First-principles data

r2SCAN with HSE06 band edges predicts that F on O's site in ZrP2O7 (Pnnm) (site 8h at 0.2 0.93 0.27, in the growth that favours it most) (remark: The perfect crystal gains by a distortion that a defect or a carrier set off in another calculation, so it is probably unstable at 0 K, and these numbers are for the undistorted form) has a formation energy for E_F in the middle of the band gap of 0.36 eV. r2SCAN + SOC gives conduction electrons in In4As3P (P-43m, cubic) (remark: The undoped crystal's own electrons and holes change the coefficient by 10 μV/K or more up to 10¹⁸ per cm³ at 900 K, and the second set's often at heavier doping and lower temperature too. Those values hang on the gap, and on giving electrons and holes the same relaxation time. r2SCAN usually makes a gap too narrow. HSE06 gives these bands a gap of 0.57 eV) a Seebeck coefficient S at T = 900 K and doping concentration 1e+18 cm⁻³ of -144 μV K⁻¹ and a Seebeck coefficient S at T = 900 K and doping concentration 1e+19 cm⁻³ of -102 μV K⁻¹.